Simulation summary

α-TiAu / PBEsol / density of states within about 0.2 eV of the Fermi level: 0.523 states/eV per atom / mean Fermi velocity: 4.244 10⁵ m/s / Drude plasma energy (mean over directions): 4.017 eV / Drude plasma energy (in the basal plane): 4.427 eV / Drude plasma energy (along c): 3.035 eV / resistivity times mean free path, ρλ (mean over directions): 13.80 10⁻¹⁶ Ω m²
Mg2 Si1 (space group Fm$\bar{3}$m) / PBEsol / lattice constant a: 6.324 Å / density: 2.014 g/cm³ / mean distance to the nearest neighbour: 2.738 Å / shortest distance from Mg to its first shell of neighbours: 2.738 Å / longest distance from Mg to its first shell of neighbours: 2.738 Å [experiment: a = 6.338 Å (300 K), density = 1.95 g/cm³ (fluorite, calculated from lattice constant)]
Ge2 Li2 Mg3 (space group Ibam) / r2SCAN / volume: 19 Å³ per atom
A-type La$_{2}$O$_{3}$, +0.5% uniaxial strain parallel to [11$\bar{2}$0] / PBEsol / lattice constant a: 3.901 Å / lattice constant c: 6.028 Å / density: 6.783 g/cm³ / mean distance to the nearest neighbour: 2.415 Å / shortest distance from O to its first shell of neighbours: 2.349 Å / longest distance from O to its first shell of neighbours: 2.708 Å [experiment: unstrained La2O3 (hexagonal, P-3m1): a = 3.94, c = 6.13 Å, density = 6.57 g/cm³ (theoretical density)]